Computed values

[r2SCAN+U] CaFe3Si2O8(OH) (space group P21/c): hole mass (along a) = 2.3 m_e
[r2SCAN meta-GGA] rhenium tetraphosphide (space group Pbca): hole mass (along c) = 0.33 m_e, hole mass (along b) = 1.1 m_e, hole mass (along a) = 4.3 m_e
[r2SCAN meta-GGA] barium disilicate (space group C2/c): hole mass (at 4° from c) = 6.4 m_e, hole mass (at 4° from the normal to the bc plane) = 14 m_e, hole mass (along b) = 23 m_e
[r2SCAN meta-GGA] Li2TlF5 (space group Cmcm): hole mass (along c) = 1.0 m_e
[r2SCAN+U] GdY3Fe4O12 (space group Pm): hole mass (at 3° from c) = 2.3 m_e, hole mass (at 3° from the normal to the bc plane) = 2.6 m_e, hole mass (along b) = 3.0 m_e
[r2SCAN+U] NaAlVCl6 (space group P-31c): hole mass (in the ab plane) = 19 m_e, hole mass (along c) = 40 m_e
[r2SCAN meta-GGA] Sn2(PO4)Cl (space group Ama2): hole mass (along b) = 0.48 m_e, hole mass (along c) = 0.84 m_e, hole mass (along a) = 1.2 m_e
[r2SCAN+rVV10] RbPdI2Br6 (space group P1): hole mass (at 14° from [111]) = 1.9 m_e, hole mass (at 12° from [1−11]) = 2.0 m_e, hole mass (at 33° from [10−1]) = 25 m_e
[r2SCAN+U] Na2CoU2(C2O4)6·4H2O (space group P-1): hole mass (at 3° from a) = 6.2 m_e
[r2SCAN+rVV10] C2H7AsO2 (space group C2/c): hole mass (at 11° from c) = 2.1 m_e, hole mass (along b) = 14 m_e, hole mass (at 11° from the normal to the bc plane) = 22 m_e
[r2SCAN+rVV10] Ba3Al2Bi4 (space group C2/c): hole mass (along c) = 0.12 m_e, hole mass (along a) = 0.71 m_e, hole mass (along b) = 0.82 m_e
[r2SCAN+U] RbW2MoO8 (space group P-3m1): hole mass (in the ab plane) = 2.0 m_e
[r2SCAN meta-GGA] Mg2Al3MoS8 (space group R-3m): hole mass (in the ab plane) = 9.4 m_e, hole mass (along c) = 9.9 m_e
[r2SCAN meta-GGA] Cs2Pd(NO2)2Cl2 (space group P-1): hole mass (at 19° from a) = 14 m_e, hole mass (at 15° from the normal to the ac plane) = 22 m_e, hole mass (at 20° from [10−1]) = 31 m_e
[r2SCAN+U+rVV10] NaTlFeCl5 (space group C2/c): hole mass (along b) = 9.7 m_e, hole mass (at 5° from the normal to the ab plane) = 17 m_e, hole mass (at 5° from a) = 30 m_e
[r2SCAN+U] CuCoCrO4 (space group P4_122): hole mass (in the ab plane) = 2.1 m_e, hole mass (along c) = 9.1 m_e
[r2SCAN+rVV10] ReS2O9Cl (space group P-1): hole mass (at 14° from [111]) = 14 m_e, hole mass (at 22° from [01−1]) = 16 m_e
[r2SCAN meta-GGA] LaBiO2Se (space group P2_1/m): hole mass (along b) = 0.49 m_e, hole mass (at 4° from [10−1]) = 2.8 m_e, hole mass (at 5° from [101]) = 7.7 m_e
[r2SCAN meta-GGA] RaCaSn (space group Pnma): hole mass (along b) = 0.72 m_e, hole mass (along a) = 0.93 m_e, hole mass (along c) = 3.4 m_e
[r2SCAN meta-GGA] Li4RuSbO6 (space group C2): hole mass (at 2° from a) = 4.9 m_e
[r2SCAN+rVV10] Sr2SnBiP (space group P2_1/m): hole mass (along b) = 0.82 m_e, hole mass (at 2° from [101]) = 1.1 m_e, hole mass (at 23° from [10−1]) = 2.8 m_e
[r2SCAN meta-GGA] Li3Y3HfSe8 (space group R-3m): hole mass (in the ab plane) = 1.9 m_e, hole mass (along c) = 0.41 m_e
[r2SCAN+rVV10] Ag3TeS3Cl (space group R3m): hole mass (in the ab plane) = 1.2 m_e, hole mass (along c) = 0.86 m_e